Simulation summary

Task: estimate the PBEsol result for PbHfO₃ [R3m].
Answer: cell volume (hexagonal axes, Z = 3) 213.6 Å³

Task: estimate the PET-MAD-S 1.6 (machine-learned potential) result for NaLiB₂F₈ [Amm2].
Answer: conventional cell volume 262.8 Å³ and number of formula units Z 2

Task: estimate the LDA result for Al3GaN4 [Pm].
Answer: unit cell volume (8 atoms) 83.38 Å³

Q: What does MACE-MPA-0 (machine-learned potential) give for elpasolite Cs₂NaYBr₆ [Fm3̄m]?
A: The cell volume V is 1528 Å³ and the number of atoms in the cell is 40.

Q: What does r²SCAN give for Ag₈Zn₃In₂ [P2/m]?
A: The cell volume is 232.7 Å³ and the number of formula units Z is 1.

Task: estimate the r²SCAN result for Hf₄SiN₂ [Cmcm].
Answer: unit cell volume 410.8 Å³ and number of atoms in the cell 28

Task: estimate the optB86b-vdW result for Bi₂SnTe₄ [R3̄m].
Answer: unit cell volume (hexagonal axes) 707.3 Å³ and number of atoms in the cell 21

Task: estimate the r²SCAN result for ZnS2O7 [P21/c].
Answer: volume of the conventional unit cell (Z = 4) 582.0 Å³

Task: estimate the r²SCAN result for Mg5Au2Ga5 [C2/m].
Answer: unit-cell volume 453.6 Å³ and number of formula units Z 2

Task: estimate the PBEsol result for ScBiO3 [R3c].
Answer: volume of the unit cell (hexagonal axes, Z = 6) 404.5 Å³

Task: estimate the r2SCAN+SOC result for PdCuSn [I4/mmm].
Answer: unit cell volume (12 atoms) 199.3 Å³

Task: estimate the r²SCAN result for SrCaO2 [R-3m].
Answer: unit cell volume (hexagonal axes) 186.5 Å³ and number of atoms in the cell 12

Q: What does r2SCAN+SOC give for MgCd₂Sc₆Pb₃ [C2/m]?
A: The cell volume V (24 atoms) is 544.6 Å³ and the volume per atom is 22.69 Å³.

Task: estimate the MACE-MPA-0 (machine-learned potential) result for GeSe₂ [Pa3̄].
Answer: unit-cell volume (12 atoms) 303.7 Å³

Task: estimate the PBE result for TaAl [R3̄m].
Answer: unit cell volume (hexagonal axes, 6 atoms) 104.0 Å³

Task: estimate the r²SCAN result for CsCu2Sc3Te6 [C2/m].
Answer: cell volume V (Z = 2) 712.3 Å³

Q: What does PBEsol give for AgYSn₂ [P4/mmm]?
A: The unit cell volume is 90.41 Å³ and the number of formula units Z is 1.

Q: What does PBEsol give for zinc-blende AlP [F4̄3m]?
A: The unit cell volume (Z = 4) is 163.8 Å³.

Q: What does PBEsol give for Rh6SnSb [Fm-3m]?
A: The cell volume V (32 atoms) is 476.6 Å³.

Q: What does SevenNet-0 (machine-learned potential) give for Pb₃ZrTi₂O₉ [Cmmm]?
A: The unit cell volume (30 atoms) is 402.3 Å³ and the volume per atom is 13.41 Å³.

Task: estimate the PET-MAD-S 1.6 (machine-learned potential) result for Ge₂Bi₂Se₅ [Cm].
Answer: volume of the conventional unit cell 506.4 Å³ and number of formula units Z 2

Q: What does PBEsol give for MgZn₅O₆ [P31m]?
A: The cell volume V is 141.7 Å³ and the number of formula units Z is 1.

Q: What does r²SCAN give for Ga₂₄MoB₇N₃₂ [P1]?
A: The unit cell volume is 666.9 Å³ and the number of atoms in the cell is 64.

Q: What does PBEsol give for Mn₃Al₂Si₃O₁₂ [Ia3̄d]?
A: The unit-cell volume is 1562 Å³ and the number of atoms in the cell is 160.

Q: What does PET-OMAD-S (machine-learned potential) give for TiV₂Ru [F4̄3m]?
A: The conventional cell volume (Z = 4) is 216.2 Å³.

Task: estimate the HISS+SOC result for BaIn₂O₄ [I4₁/amd].
Answer: unit cell volume (Z = 4) 439.5 Å³

Task: estimate the r²SCAN result for ScGaO3 [Pcca].
Answer: unit cell volume (20 atoms) 231.9 Å³

Q: What does r²SCAN give for ZrAuCu [I4mm]?
A: The unit cell volume is 102.5 Å³, the number of formula units Z is 2 and the volume per atom is 17.08 Å³.

Q: What does PBEsol give for BaSc₂As₂ [I4/mmm]?
A: The volume of the conventional unit cell (10 atoms) is 257.7 Å³.

Q: What does HISS give for Ti₃IrRh₂ [P4/mmm]?
A: The conventional cell volume (6 atoms) is 87.78 Å³ and the volume per atom is 14.63 Å³.

Q: What does PET-OMat-S (machine-learned potential) give for ScMg₂TaS₆ [Fm3̄m]?
A: The volume of the conventional unit cell is 916.7 Å³ and the number of atoms in the cell is 40.

Task: estimate the PBE result for Ta₃W₅Ni₂ [P4mm].
Answer: cell volume (10 atoms) 156.7 Å³ and volume per atom 15.67 Å³